Calculated properties

PBEsol+DMFT predicts that Hf2NbTe2 [I4/mmm] has a Sommerfeld coefficient γ of 5.405 mJ/(mol K²). r2SCAN predicts that PuGa [No. 71] has a hull distance of 0.0 meV per atom, an atomisation energy per atom of 3.55 eV atom⁻¹, a total density of states (TDOS) at EF of 1.24 per eV per atom, a Sommerfeld constant without mass enhancement of 5.86 mJ/(mol K²), a ρ of 11.71 g/cm³ and a spin-orbit-corrected formation energy per atom of -0.491 eV atom⁻¹. r2SCAN gives GdCu2O4 [C2/c] an isochoric heat capacity CV at T = 50 K of 19.6 J/(mol K), an isochoric heat capacity CV at T = 100 K of 55.3 J/(mol K), an isochoric heat capacity CV at T = 200 K of 108.5 J/(mol K), an isochoric heat capacity CV at T = 298 K of 136.5 J/(mol K), an isochoric heat capacity CV at T = 600 K of 163.1 J/(mol K) and an isochoric heat capacity CV at T = 1000 K of 170.1 J/(mol K). r2SCAN predicts that Sc₂Mg₂AgAu₂Zn [No. 115] has a hull distance of 3 meV per atom, an atomisation energy per atom of 3.39 eV atom⁻¹, a total density of states (TDOS) at EF of 0.53 per eV per atom, a Sommerfeld constant without mass enhancement of 10.00 mJ/(mol K²), a ρ of 8.04 g/cm³ and a spin-orbit-corrected formation energy per atom of -0.572 eV atom⁻¹. r2SCAN gives CeSi₅ [No. 71] a hull distance of 154 meV per atom, an atomisation energy per atom of 4.74 eV atom⁻¹, a total density of states (TDOS) at EF of 0.53 per eV per atom, a Sommerfeld constant without mass enhancement of 7.44 mJ/(mol K²) and a ρ of 4.44 g/cm³. r2SCAN predicts that Ba₂Rh₃Ge [No. 166] has an atomisation energy per atom of 4.46 eV atom⁻¹, a total density of states (TDOS) at EF of 0.45 per eV per atom, a Sommerfeld constant without mass enhancement of 6.36 mJ/(mol K²) and a ρ of 8.89 g/cm³. PBEsol predicts that delafossite AgAlO2 [R-3m] has a lowest zone-centre optic mode frequency (negative when imaginary) of 100.2 cm^-1, a direction-averaged CLTE at 300 K of 7.224 ppm/°C, an α⊥c(300 K) of 9.060 ppm/°C, a linear thermal expansion coefficient parallel to the c axis at 300 K of 3.550 ppm/°C, an overall Grueneisen parameter (T = 300 K) of 1.306 and a heat capacity at 300 K under constant pressure of 74.24 J/(mol K). r²SCAN+rVV10 gives Cu₂HgGeTe₂Se₂ [No. 5] an isochoric heat capacity CV at T = 50 K of 86.4 J/(mol K), an isochoric heat capacity CV at T = 100 K of 147.2 J/(mol K), an isochoric heat capacity CV at T = 200 K of 183.2 J/(mol K), an isochoric heat capacity CV at T = 298 K of 192.0 J/(mol K), an isochoric heat capacity CV at T = 600 K of 197.6 J/(mol K) and an isochoric heat capacity CV at T = 1000 K of 199.2 J/(mol K). r²SCAN, quasi-harmonic to first order, at constant pressure, with the electrons' part, if any predicts that CoNi [No. 166] has a heat capacity at constant pressure at 300 K (r2SCAN) of 48.6 J/(mol K). r2SCAN gives InAsF6 [R-3] a phonon contribution to the entropy (T = 50 K) of 56.8 J/(mol K), a phonon contribution to the entropy (T = 100 K) of 108.8 J/(mol K), a phonon contribution to the entropy (T = 200 K) of 184.8 J/(mol K), a phonon contribution to the entropy (T = 298 K) of 244.0 J/(mol K), a phonon contribution to the entropy (T = 600 K) of 366.4 J/(mol K) and a phonon contribution to the entropy (T = 1000 K) of 464.8 J/(mol K). PET-MAD, harmonic, at constant volume, on a structure that the potential relaxed and DFT didn't predicts that Sr5P2O2 [Pbam] has a lattice specific heat Cv at 298 K (harmonic phonons, ML potential) of 207.0 J/(mol K). r2SCAN predicts that Ca₂Ag₃Sn [No. 69] has a hull distance of 67 meV per atom, an atomisation energy per atom of 3.03 eV atom⁻¹, a total density of states (TDOS) at EF of 0.32 per eV per atom, a Sommerfeld constant without mass enhancement of 4.50 mJ/(mol K²), a ρ of 5.98 g/cm³ and a spin-orbit-corrected formation energy per atom of -0.358 eV atom⁻¹. r²SCAN+rVV10 gives ordered GeTe₀.₇₅Se₀.₂₅ [No. 160] an isochoric heat capacity CV at T = 50 K of 25.0 J/(mol K), an isochoric heat capacity CV at T = 100 K of 40.4 J/(mol K), an isochoric heat capacity CV at T = 200 K of 47.2 J/(mol K), an isochoric heat capacity CV at T = 298 K of 48.6 J/(mol K), an isochoric heat capacity CV at T = 600 K of 49.6 J/(mol K) and an isochoric heat capacity CV at T = 1000 K of 49.8 J/(mol K). r2SCAN gives Sr3Au2Al3 [Cmcm] a hull distance of 39 meV per atom, an atomisation energy per atom of 3.42 eV atom⁻¹, a total density of states (TDOS) at EF of 0.61 per eV per atom, a Sommerfeld constant without mass enhancement of 11.44 mJ/(mol K²), a ρ of 5.72 g/cm³ and a spin-orbit-corrected formation energy per atom of -0.561 eV atom⁻¹. r²SCAN+rVV10 gives Ba₂NiIr [No. 160] a hull distance of 16 meV per atom, an atomisation energy per atom of 4.40 eV atom⁻¹, a total density of states (TDOS) at EF of 0.36 per eV per atom, a Sommerfeld constant without mass enhancement of 3.40 mJ/(mol K²), a ρ of 6.60 g/cm³ and a spin-orbit-corrected formation energy per atom of -0.146 eV atom⁻¹. PBEsol+DMFT gives ordered Hf₀.₅Ti₀.₅N [No. 166] a Sommerfeld coefficient γ of 2.168 mJ/(mol K²). r2SCAN gives Sr₂AgGa₂ [No. 12] a hull distance of 57 meV per atom, an atomisation energy per atom of 2.85 eV atom⁻¹, a total density of states (TDOS) at EF of 0.45 per eV per atom, a Sommerfeld constant without mass enhancement of 5.35 mJ/(mol K²) and a ρ of 5.11 g/cm³. PBEsol+DMFT gives AlNiP [No. 194] (on the lattice of MgNiP) a Sommerfeld coefficient γ of 3.396 mJ/(mol K²). r2SCAN gives PrPdZn [P-62m] a hull distance of 15 meV per atom, a total density of states (TDOS) at EF of 0.63 per eV per atom, a Sommerfeld constant without mass enhancement of 4.44 mJ/(mol K²) and a ρ of 8.15 g/cm³. r2SCAN gives RhIn3 [Cmcm] a hull distance of 40 meV per atom, an atomisation energy per atom of 3.51 eV atom⁻¹, a total density of states (TDOS) at EF of 0.32 per eV per atom, a Sommerfeld constant without mass enhancement of 3.00 mJ/(mol K²) and a ρ of 8.98 g/cm³. PBEsol+DMFT predicts that LiCo₂SbSe₄ [No. 121] has a Sommerfeld coefficient γ of 40.720 mJ/(mol K²). r2SCAN predicts that L21 Rh₂MnAl has a hull distance of 0.0 meV per atom, an atomisation energy per atom of 5.27 eV atom⁻¹, a total density of states (TDOS) at EF of 0.47 per eV per atom, a Sommerfeld constant without mass enhancement of 4.40 mJ/(mol K²) and a ρ of 8.79 g/cm³. r2SCAN predicts that Nb₃Fe₈Sn [No. 156] has a hull distance of 53 meV per atom, an atomisation energy per atom of 5.01 eV atom⁻¹, a total density of states (TDOS) at EF of 0.84 per eV per atom, a Sommerfeld constant without mass enhancement of 23.8 mJ/(mol K²), a ρ of 8.44 g/cm³ and a spin-orbit-corrected formation energy per atom of -0.023 eV atom⁻¹. r2SCAN gives TiRhZnAl [No. 216] a hull distance of 54 meV per atom, an atomisation energy per atom of 4.48 eV atom⁻¹, a total density of states (TDOS) at EF of 0.13 per eV per atom, a Sommerfeld constant without mass enhancement of 1.20 mJ/(mol K²) and a ρ of 7.08 g/cm³. r2SCAN gives K₅(CN₂)₃ [No. 229] a hull distance of 67 meV per atom, an atomisation energy per atom of 4.46 eV atom⁻¹, a total density of states (TDOS) at EF of 0.82 per eV per atom, a Sommerfeld constant without mass enhancement of 27.2 mJ/(mol K²) and a ρ of 2.08 g/cm³. r2SCAN gives BaMgGa [No. 62] a hull distance of 47 meV per atom, an atomisation energy per atom of 2.52 eV atom⁻¹, a total density of states (TDOS) at EF of 0.94 per eV per atom, a Sommerfeld constant without mass enhancement of 6.69 mJ/(mol K²) and a ρ of 4.33 g/cm³. PBEsol+DMFT predicts that μ-Nb₆Co₇ (-2% uniaxial strain along [0001]) has a Sommerfeld coefficient γ of 54.03 mJ/(mol K²). PBEsol+DMFT gives Ni2Al2Se5 [P-3m1] (remark: not the ground state) a Sommerfeld coefficient γ of 13.761 mJ/(mol K²). r2SCAN predicts that Ba₃In₂(PO₄)₄ [No. 14] has a phonon contribution to the entropy (T = 50 K) of 50 J/(mol K), a phonon contribution to the entropy (T = 100 K) of 155 J/(mol K), a phonon contribution to the entropy (T = 200 K) of 348 J/(mol K), a phonon contribution to the entropy (T = 298 K) of 505 J/(mol K), a phonon contribution to the entropy (T = 600 K) of 850 J/(mol K) and a phonon contribution to the entropy (T = 1000 K) of 1142 J/(mol K). PBEsol+DMFT gives LaCoIrGe₂ [No. 119] a Sommerfeld coefficient γ of 9.505 mJ/(mol K²). r2SCAN predicts that Zr₂Ta₂Rh [No. 139] has a hull distance of 26 meV per atom, an atomisation energy per atom of 6.88 eV atom⁻¹, a total density of states (TDOS) at EF of 0.97 per eV per atom, a Sommerfeld constant without mass enhancement of 11.50 mJ/(mol K²), a ρ of 11.5 g/cm³ and a spin-orbit-corrected formation energy per atom of -0.332 eV atom⁻¹. PBEsol predicts that NiAs-type MgSe [P63/mmc] has a lowest zone-centre optic mode frequency (negative when imaginary) of 125.1 cm^-1, a direction-averaged CLTE at 300 K of 16.14 ppm/°C, an α⊥c(300 K) of 14.61 ppm/°C, a linear thermal expansion coefficient parallel to the c axis at 300 K of 19.21 ppm/°C, an overall Grueneisen parameter (T = 300 K) of 1.633 and a heat capacity at 300 K under constant pressure of 47.92 J/(mol K). Measurements on MgSe (rock salt, Fm-3m) find a heat capacity of 47.98 J/(mol K) (298 K).